Computed values

Within DFT-HSE06, an yttrium–oxygen divacancy in bixbyite Y2O3 (remark: at or just beyond a band edge in HSE06) is found to have a (−3/−4) defect level above the top of the valence band of 5.91 eV and a (−3/−4) defect level below the bottom of the conduction band of -0.25 eV.